DFT (r2SCAN) run on YAlO3 (Imma, orthorhombic) finished: cell volume = 202.3 Å³, number of formula units Z = 4
OFR2 run on CdIn8 (I4/mmm, tetragonal) finished: unit-cell volume (Z = 2) = 454.1 Å³
DFT (r2SCAN) run on In2Al5P3As4 (R3m, rhombohedral) finished: unit cell volume (hexagonal axes, 42 atoms) = 978.3 Å³
r2SCAN+U run on NiGe(BO3)2 (R-3, rhombohedral) finished: volume of the conventional unit cell (hexagonal axes, 30 atoms) = 257.4 Å³
SevenNet-l3i5 (machine-learned potential) run on Cd5Zn2O7 (C2/m, monoclinic) finished: cell volume = 356.1 Å³, number of formula units Z = 2
r2SCAN+rVV10 run on CuGaSiTe4 (I-4) finished: unit cell volume = 396.9 Å³, number of formula units Z = 2
r2SCAN+U run on forsterite (Mg2SiO4) finished: unit-cell volume (28 atoms) = 289.2 Å³, volume per atom = 10.33 Å³
HSEsol run on Na3AgAu2C6 (C2/m) finished: volume of the unit cell = 433.2 Å³, number of atoms in the cell = 24